Simulation summary

We ran PBEsol on a FeNi2(1 0 1) slab in I41/amd (10.3 Å film) and found that its net magnetic moment μ is 1.37 μB per atom. We ran r2SCAN on SrCoZn3 in Pm-3m and found that its net magnetic moment μ is 0.00 μB per atom. When MnO24P6Ti3V2 in R3 is calculated with r2SCAN+U (remark: the magnetic order is undecided), the net magnetic moment μ is 0.03 μB per atom. We ran r2SCAN+U on F8Na3W in C2/c and found that its net magnetic moment μ is 0.08 μB per atom. We ran HSE06 on a slab cut parallel to the (101) plane of BaCo2N2 (about 8 Å thick (on the ordered crystal's own axes), with Cu for the outermost Co) and found that its net magnetic moment μ is 0.40 μB per atom. We ran r2SCAN on N2PaPuSe in I4mm and found that its net magnetic moment μ is 1.00 μB per atom. We ran r2SCANh on LiNbO3-type zinc metatitanate in R3c and found that its net magnetic moment μ is 0.00 μB per atom. We ran r2SCAN on Nb3S6V in P6322 (remark: the magnetic order is undecided) and found that its net magnetic moment μ is 0.00 μB per atom.